At the r²SCAN+D3(BJ) level, BiPTe2IBr in Pm shows an avg. distance from Br to its 3 NNs of 3.052 Å.